DFT results

Task: estimate the r2SCAN with HSE06 band edges result for Na on K's site in α-KHF2 (I4/mcm) (in the growth that favours it most).
Answer: formation energy (E_F = E_g/2) 0.23 eV

Q: What does r2SCAN+rVV10 give for cubic At6Cs2KSc (Fm-3m)?
A: The n(Cs 5p) per atom summed over filled states is 6.0, the DOS-weighted average of E − E_VBM over occupied Cs 5p states is -8.08 eV, the n(K 3p) per atom summed over filled states is 6.0, the DOS-weighted average of E − E_VBM over occupied K 3p states is -13.23 eV, the n(Sc 3d) per atom summed over filled states is 1.6 and the DOS-weighted average of E − E_VBM over occupied Sc 3d states is -1.81 eV.

Task: estimate the r2SCAN+rVV10 result for monoclinic MnNi2Te3 (P21/m).
Answer: magnetic moment per atom 0.42 μB per atom

Task: estimate the DFT (r2SCAN) result for Sr4Pt3Si (Pmm2).
Answer: average Bader charge of Sr 1.35 e, average Bader charge of Pt -1.65 e and average Bader charge of Si -0.43 e

Q: What does DFT (r2SCAN) give for tetragonal AgMn2Zn9 (P4/mmm)?
A: The C11 is 140 GPa, the C12 is 65.8 GPa, the C13 is 83.6 GPa, the C33 is 127 GPa, the C44 is 64.6 GPa and the C66 is 60.3 GPa.

Task: estimate the r2SCAN+rVV10 result for amorphous C:H (53 at.% C and 47 at.% H, ρ = 1.506 g/cm³) (remark: a learned potential made the glass).
Answer: κ_min (Cahill-Pohl, 300 K) 1.6 W/m·K, Cahill–Pohl κ_min in the high-temperature limit 2.0 W/m·K, longitudinal speed of sound 6.75 km s⁻¹ and S-wave velocity 3.63 km s⁻¹

Task: estimate the DFT (r2SCAN) result for rhombohedral Au4Th3 (R-3).
Answer: unscreened Drude plasma energy 2.20 eV, unscreened plasma energy (minimum over polarisation directions) 1.99 eV, lowest plasmon excitation energy 12.92 eV, −ε_1/ε_2 at 633 nm 0.49, solar-weighted absorptance of an optically thick sample 37 % and T_vis of a 10 nm film 29 %

Task: estimate the r2SCAN+U result for tetragonal F6K2W (P42/mnm).
Answer: magnetic moment per atom 0.22 μB per atom

Task: estimate the DFT (r2SCAN) result for orthorhombic IrRh2W (Amm2).
Answer: density of states at the Fermi level 0.71 per eV per atom

Q: What does HISS give for triclinic Al2V2Zn (P-1) (remark: doubtful: it relaxed to a cell whose proportions differ from the given one's by over 8%)?
A: The computed electronic band gap is 0.00 eV.

Task: estimate the r2SCAN+rVV10 result for AgTe2Se3 (I4/mmm).
Answer: average Bader charge of Ag 0.40 e, average Bader charge of Te 0.34 e and average Bader charge of Se -0.36 e

Task: estimate the r2SCAN and r2SCAN+rVV10 result for portlandite CaH2O2.
Answer: ion-clamped dielectric constant 2.59, ε_ionic 6.59, refractive index 1.61, optical birefringence 0.053, R (below E_g) 0.055 and electronic polarizability 4.35 Å³ per formula unit
Experiment gives CaH2O2 (P-3m1) a refractive index of 1.574 (at 589 nm) and a size of the birefringence of 0.029 (portlandite, optically negative).

Task: estimate the DFT (r2SCAN) result for tetragonal Ir5Rh4 (I4/mmm).
Answer: principal EFG component V_zz at the Rh site -0.63 ×10²¹ V/m² and (V_xx − V_yy)/V_zz at the Rh site 0.61

Task: estimate the r2SCAN with HSE06 band edges result for B_Si in rhombohedral B2CaO6Si (R-3) (remark: further charges may be stable).
Answer: E_ZPL (electron capture, initial charge 0) 5.80 eV, Franck–Condon shift for electron capture at charge 0 0.98 eV, avg. phonon energy (e⁻ capture at q = 0) 100 meV, HR factor S, lower limit (e⁻ capture, charge state 0) 9.8, classical barrier for nonradiative electron capture in the 0 charge state 5.93 eV and vertical emission energy for radiative electron capture by the 0 state 4.82 eV

Q: What does r2SCAN+U give for perovskite CaCrO3?
A: The average vibrational frequency of the calcium atoms is 212 cm^-1, the average vibrational frequency of the chromium atoms is 315 cm^-1 and the average vibrational frequency of the oxygen atoms is 430 cm^-1.

Q: What does DFT (r2SCAN) give for rhombohedral Mg4SSe3 (R3m)?
A: The ordinary index of refraction n_o (E ⊥ c) is 2.035 and the refractive index for light polarized along the c axis is 2.031.